PBEsol run on Al4RhRu3 (space group No. 65) finished: unit cell volume = 210.5 Å³, number of atoms in the cell = 16, volume per atom = 13.15 Å³
PET-OMat-S (machine-learned potential) run on NiCo3 (space group No. 194) finished: unit-cell volume (Z = 2) = 86.20 Å³
r2SCAN run on Cd4N2BrI (space group No. 166) finished: cell volume V (hexagonal axes, 24 atoms) = 472.6 Å³
r2SCAN run on hexagonal SnNi3 finished: unit cell volume (Z = 2) = 100.3 Å³
SevenNet-l3i5 (machine-learned potential) run on BiBa6Na2SbO12 (space group No. 148) finished: volume of the unit cell (hexagonal axes) = 1165 Å³, number of atoms in the cell = 66
r2SCAN+rVV10 run on Bi2Au (space group No. 205) finished: volume of the unit cell (Z = 4) = 333.2 Å³
PET-OMat-S (machine-learned potential) run on GaNi2Sb (space group No. 31) finished: volume of the unit cell = 123.5 Å³, number of formula units Z = 2
PBEsol run on Mg4STe3 (space group No. 160) finished: cell volume V (hexagonal axes) = 729.7 Å³, number of formula units Z = 3, volume per atom = 30.40 Å³
r2SCAN+rVV10 run on PtSnO6C (space group No. 87) finished: cell volume (72 atoms) = 1039 Å³
r2SCAN run on SiSn (space group No. 186) finished: conventional cell volume = 108.7 Å³, number of formula units Z = 2, volume per atom = 27.18 Å³
r2SCAN+U run on CdNiTc2O6 (space group Pc) finished: volume of the unit cell = 221.6 Å³, number of formula units Z = 2, volume per atom = 11.08 Å³
EAM (force field) run on CuAuPt2 (space group No. 123) finished: cell volume V (Z = 1) = 57.54 Å³, volume per atom = 14.38 Å³
LDA run on TaNbSnTe6 (space group Cm) finished: unit cell volume (Z = 2) = 492.5 Å³
r2SCAN+rVV10 run on SnInRbAs2 (space group No. 12) finished: unit-cell volume = 596.0 Å³, number of atoms in the cell = 20, volume per atom = 29.80 Å³
r2SCAN run on Ir2Rh7La3 (space group No. 166) finished: cell volume (hexagonal axes, 36 atoms) = 656.3 Å³, volume per atom = 18.23 Å³
r2SCAN run on Al3NiNb2 (space group No. 166) finished: cell volume (hexagonal axes) = 266.3 Å³, number of atoms in the cell = 18
PBE run on RuAuGe2 (space group Pmn21) finished: cell volume (8 atoms) = 135.9 Å³, volume per atom = 16.99 Å³
PET-OMat-S (machine-learned potential) run on AgMgCsSe2 (space group No. 67) finished: volume of the conventional unit cell (20 atoms) = 632.5 Å³
r2SCAN run on ZrGe2N4 (space group No. 122) finished: conventional cell volume (Z = 4) = 329.3 Å³, volume per atom = 11.76 Å³
r2SCAN run on Ba4LuYGa2O10 (space group P-1) finished: cell volume V (36 atoms) = 588.2 Å³
r2SCAN run on CdBaNaP (space group No. 129) finished: cell volume V = 234.0 Å³, number of atoms in the cell = 8
optB86b-vdW run on Zr2TeSe (space group No. 26) finished: volume of the unit cell = 180.2 Å³, number of atoms in the cell = 8
LDA run on SnZnCdO4 (space group No. 74) finished: unit cell volume = 348.8 Å³, number of atoms in the cell = 28
r2SCAN run on Cs3Ca4F12 (space group Im-3m) finished: unit-cell volume = 738.0 Å³, number of atoms in the cell = 38
PBEsol run on AlScO3 (space group Pm-3m) finished: volume of the conventional unit cell (Z = 1) = 46.99 Å³
r2SCAN+U run on Cs2BiCu3F11 (space group Pm) finished: unit-cell volume (34 atoms) = 566.8 Å³
r2SCAN run on Pt2CoSc3 (space group No. 65) finished: cell volume V = 410.4 Å³, number of formula units Z = 4, volume per atom = 17.10 Å³
r2SCAN+rVV10 run on Rb4Tl2S5 (space group P-1) finished: volume of the conventional unit cell (Z = 2) = 698.5 Å³, volume per atom = 31.75 Å³
SCAN run on tetragonal GeO2 finished: unit cell volume = 56.40 Å³, number of atoms in the cell = 6, volume per atom = 9.401 Å³
MACE-MPA-0 (machine-learned potential) run on Ca3Cu2Al7 (space group C2/m) finished: cell volume = 462.6 Å³, number of formula units Z = 2
optB86b-vdW run on Au2V (space group No. 191) (remark: not the ground state; doubtful) finished: unit cell volume = 48.59 Å³, number of formula units Z = 1
PBEsol run on PtNa2C6N6 (space group No. 162) finished: unit cell volume (15 atoms) = 256.3 Å³